Within r2SCAN+U, RbTl2Cu2F7 (I4/mmm, tetragonal) is found to have a distance between the nearest copper and fluorine atoms of 1.87 angstrom, a distance between the nearest thallium and fluorine atoms of 2.83 angstrom and a distance between the nearest rubidium and fluorine atoms of 2.87 angstrom.